crystal & symmetry & theory & volume of the conventional unit cell [Å³] & number of atoms in the cell \\
\hline
InGaTe2S & Cm & r2SCAN+D3(BJ) & 577.3 & 20 \\